DFT results

Crystal & Symmetry & System & Theory & Result \\
\hline
cesium silver bromide CsAgBr$_2$ & R-3m & - & DFT (PBEsol) & lowest ω$_{opt}$(Γ) (< 0 if imaginary) 48.76 1/cm; mean clamped-ion dielectric constant 3.997; static refractive index n(0) averaged over directions 1.999; birefringence (n$_e$ − n$_o$) -0.080 \\
Fr$_3$RbCu$_4$ intermetallic & Pmmm & - & PET-MAD-S 1.6 (machine-learned potential) & lowest ω$_{opt}$(Γ) (< 0 if imaginary) -29.91 1/cm \\
Rh$_3$NiGa$_2$ intermetallic & P-3m1 & +1.5% shear strain between [0001] and [11-20] & r2SCAN meta-GGA & lowest ω$_{opt}$(Γ) (< 0 if imaginary) 133.1 1/cm \\
strontium silver oxide SrAgO$_2$ & P4/mmm & - & DFT-LDA & lowest ω$_{opt}$(Γ) (< 0 if imaginary) 94.48 1/cm \\
Sc$_2$PBi & P6$_3$/mmc & +1.5% biaxial strain in the (11-20) plane & DFT (PBEsol) & lowest ω$_{opt}$(Γ) (< 0 if imaginary) 46.04 1/cm \\
SnSTe & P6$_3$mc & +2% uniaxial strain along [1-100] & r²SCAN+D3(BJ) & lowest ω$_{opt}$(Γ) (< 0 if imaginary) 24.38 1/cm \\
Ca4N2ClI & R-3m & - & DFT-LDA & lowest ω$_{opt}$(Γ) (< 0 if imaginary) 68.18 1/cm \\
zirconium copper phosphide ZrCu$_5$P & P4/mmm & - & HSE06 hybrid DFT & lowest ω$_{opt}$(Γ) (< 0 if imaginary) -37.04 1/cm \\